Computed values

According to r2SCAN meta-GGA, hexagonal Mg3Ag3Ga2 (space group P-62m) has an unscreened free-carrier plasma energy ħω_p of 6.11 eV, a minimum unscreened plasma energy over polarizations of 5.19 eV, a first (lowest) plasmon energy of 10.22 eV, a plasmonic figure of merit −ε′/ε″ at 633 nm of 0.59, a solar absorptance α_s (opaque) of 25 % and a daylight transmission at 10 nm thickness of 16 %.

At the r2SCAN meta-GGA level, orthorhombic WMnB2 (space group Amm2) shows a modulus of rigidity of 199 GPa and an E of 482 GPa.

At the r²SCAN+U level, orthorhombic CuCoF7 (space group Imma) shows a bulk/shear modulus ratio of 1.48, a P-wave velocity V_P of 4.13 km/s, a S-wave velocity V_S of 2.47 km/s, a mean acoustic wave velocity of 2.73 km/s, a Debye temperature T_D of 347 K and a minimum lattice thermal conductivity of 0.92 W/(m K).

According to GGA-PBEsol, trigonal SrMgAl2Ge2 (space group P-3m1) (remark: without LO-TO splitting) has a highest phonon wavenumber at q = 0 (without LO–TO splitting) of 286 cm-1.

At the r2SCAN meta-GGA level, hexagonal NbMoN2 (space group P-6m2) shows a net magnetization of 0.0 μB per atom.

According to r2SCAN meta-GGA, Mn2AuGe2 (space group Pmma) has a net magnetization of 0.6 μB per atom.

According to r2SCAN meta-GGA, LuTiO3Cl (space group C2/m) has an electron effective mass along the b axis of 2.1 mₑ and an electron effective mass along a direction 17° from [100] of 50 mₑ.

At the r2SCAN meta-GGA level, the 119Sn Mössbauer spectrum of tetragonal TiSnO4 (space group I-4m2) shows a δ(Sn) relative to CaSnO3 or SnO2 of 0.05 mm/s, an electric quadrupole splitting at the tin nucleus of -0.47 mm/s, a principal EFG component V_zz at the Sn site of 5.69 ×10²¹ V/m² and an asymmetry parameter η of the Sn EFG tensor of 0.00.